Calculated properties

compound, space group, theory, result
Cs3Bi2ScS6, C2/m, r2SCAN+rVV10, "electrons per atom (filled shells, Cs 5p) 6.0; band centre from the valence band top (filled shells, Cs 5p) -8.47 eV; electrons per atom (filled shells, Bi 6s) 2.0; band centre from the valence band top (filled shells, Bi 6s) -9.66 eV; electrons per atom (filled shells, Bi 6p) 2.1; electrons per atom (filled shells, Sc 3d) 1.5"
Pt2S2SeTe, P3m1, RPA@r2SCAN, formation energy -0.4 eV per atom